Within r2SCAN linear response, Monte Carlo, Fe4CoSi in P4/mmm (transition: Néel) is found to have a Néel temperature by linear response of 1789 K.